DFT results

Cd2Sr (Imma), (1 1 0)-oriented surface, outermost layer Cd, subsurface Sr / r2SCAN / surface energy σ: 0.75 J m-2
Ti8MgCa3F40 (Cm), (1 1 1)-oriented surface / r2SCAN / surface energy σ: 0.20 J m-2
Ba3Se2Po (P-3m1), (10-10)-oriented surface, slab thickness = 12.3 Å / r2SCAN / surface energy σ: 0.81 J m-2
FeHfSi2 (Pbam), (1 1 0)-oriented surface / r2SCAN / surface energy σ: 1.91 J m-2
In4As3Te (I-42m), (1 0 2)-oriented surface, outermost layer In, subsurface In2As3Te / r2SCAN+rVV10 / surface energy σ: 0.49 J m-2
Mg3Sc3CuGe2 (P-62m), (10-10) surface, 12.1 Å film / PET-OMAD-S (machine-learned potential) / surface energy σ: 1.29 J m-2
antimony selenide (Sb2Se3) (C2/m), (2 0 1)-oriented surface, outermost layer Se, subsurface Se, Sb, Sb and Se / r2SCAN+rVV10 / surface energy σ: 0.31 J m-2
Mn2BaGe2 (I4/mmm), (0 0 1)-oriented surface / r2SCAN / surface energy σ: 0.83 J m-2
zirconium disilicide (ZrSi2) (Cmcm), (1 0 0)-oriented surface, slab thickness = 3.7 Å / PBEsol / surface energy σ: 2.16 J m-2
Bi2TeSe2 (R-3m), (0001)-oriented surface / r2SCAN+rVV10 / surface energy σ: 0.16 J m-2
CuGaTeS (Cc), (221) surface / r2SCAN+rVV10 / surface energy σ: 0.59 J m-2
Al2Sc2La (P4/mbm), (1 0 0)-oriented surface, slab thickness = 4.3 Å / PBEsol / surface energy σ: 1.41 J m-2
orthorhombic nickel arsenate, (1 3 0)-oriented surface / r2SCAN+U / surface energy σ: 1.19 J m-2
Ni4CaB (P6/mmm), (21-30)-oriented surface, non-spin-polarized / r2SCAN / surface energy σ: 2.01 J m-2
Y3Se2S (Immm), (1 3 0)-oriented surface / r2SCAN / surface energy σ: 0.54 J m-2
Be3GePN5 (P-4), (3 1 1)-oriented surface / r2SCAN (remark: may be polar) / surface energy σ: 2.83 J m-2
CuNiTa (P-6m2), (11-20)-oriented surface, slab thickness = 10.3 Å / PBEsol / surface energy σ: 2.70 J m-2
GaSc2Te (P21/m), (0 0 1)-oriented surface / r2SCAN / surface energy σ: 0.54 J m-2
MoHf4Ge3 (I4/mcm), (1 0 1)-oriented surface, slab thickness = 4.7 Å / PBEsol / surface energy σ: 1.97 J m-2
MgGa (Cmcm), (110) surface, 11.0 Å film / TM (remark: doubtful: it includes the strain energy of another functional's geometry) / surface energy σ: 0.90 J m-2
MoWMg2N4 (P-6m2), (10-10)-oriented surface / r2SCAN (remark: may be polar) / surface energy σ: 2.71 J m-2
BiMgRb (P4/nmm), (1 0 0)-oriented surface, slab thickness = 4.9 Å / revTPSS (remark: doubtful: it includes the strain energy of another functional's geometry) / surface energy σ: 0.33 J m-2
pseudowollastonite-type strontium metasilicate, (1 0 -1)-oriented surface, outermost layer O, subsurface Sr / r2SCAN / surface energy σ: 0.73 J m-2
Be3Ir4V (Pmmn), (1 1 2)-oriented surface / r2SCAN / surface energy σ: 2.99 J m-2
AuRh2Hf2 (P4/mbm), (1 0 0)-oriented surface, slab thickness = 3.7 Å / PBEsol / surface energy σ: 1.97 J m-2
lanthanum fluoride molybdate (LaMoO4F) (C2/m), (1 1 -1)-oriented surface, outermost layer O, subsurface MoO and O / r2SCAN / surface energy σ: 0.55 J m-2
TeO2 (C2), (100) surface, ending in O over Te / r2SCAN / surface energy σ: 0.35 J m-2
Ni3Rh (I4/mmm), (1 0 0)-oriented surface, slab thickness = 7.1 Å / PBEsol / surface energy σ: 2.64 J m-2
CuFe5Hf6 (Immm), (0 1 1)-oriented surface / r2SCAN / surface energy σ: 2.39 J m-2
IrIn3 (Pnma), (110) surface, 11.1 Å film / HSE06 (remark: doubtful: it includes the strain energy of another functional's geometry) / surface energy σ: 0.91 J m-2
Sc6SeS5 (C2/m), (010) surface, 11.0 Å film / SG4 (remark: doubtful: it includes the strain energy of another functional's geometry) / surface energy σ: 1.17 J m-2
CuSr2Si (R3m), (11-20)-oriented surface, slab thickness = 6.2 Å / PBEsol / surface energy σ: 0.74 J m-2